1. rhombohedral ZnGeN2 (R-3m): PET-OMAD-S (machine-learned potential) volume of the conventional unit cell (hexagonal axes) 113.6 Å³, number of formula units Z 3
2. cubic Y4N3 (Pm-3m): PET-MAD-S 1.6 (machine-learned potential) unit cell volume 119.7 Å³, number of atoms in the cell 7, volume per atom 17.10 Å³
3. SnGe4SeTe4 (R3m): PET-MAD-S 1.6 (machine-learned potential) cell volume V (hexagonal axes) 843.4 Å³, number of formula units Z 3
4. trigonal SiGe11 (P3m1): DFT-PBE unit cell volume 283.3 Å³, number of formula units Z 1
5. cubic In5AgSe4S4 (F-43m): r2SCAN+rVV10 unit cell volume (Z = 4) 1367 Å³
6. cubic FeMn3 (Pm-3m): DFT-PBEsol cell volume V 40.89 Å³, number of atoms in the cell 4
7. hexagonal Ru3Cr (P63/mmc): LAK cell volume V 108.4 Å³, number of formula units Z 2
8. cubic RhPS (P213): DFT-PBEsol volume of the unit cell 177.0 Å³, number of formula units Z 4
9. wurtzite MgO: PBE+D3(BJ) conventional cell volume 48.77 Å³, number of atoms in the cell 4
10. monoclinic NbTiN2 (C2/m): DFT-PBEsol unit cell volume 237.9 Å³, number of formula units Z 6
11. cubic InAg (Pm-3m): DFT-r2SCAN unit cell volume 41.61 Å³, number of formula units Z 1, volume per atom 20.81 Å³
12. rhombohedral AlInO2 (R-3m): DFT-r2SCAN unit-cell volume (hexagonal axes) 140.5 Å³, number of formula units Z 3
13. chalcopyrite SnCdAs2: DFT-r2SCAN cell volume V (16 atoms) 454.0 Å³
14. trigonal Pb3Ta3C4Ge2 (P3m1): r2SCAN+rVV10 volume of the conventional unit cell (12 atoms) 227.2 Å³
15. orthorhombic GaBP2 (Pmc21): DFT-PBE conventional cell volume (Z = 2) 126.7 Å³
16. hexagonal Pb6S5Se (P-6m2): DFT-PBEsol cell volume (12 atoms) 382.3 Å³